Formula & Symmetry & Theory & Volume of the unit cell [Å³] & Number of atoms in the cell & Volume per atom [Å³] \\
\hline
Mn$_2$SnAl & P4/mmm & optB86b-vdW & 58.77 & 4 & 14.69 \\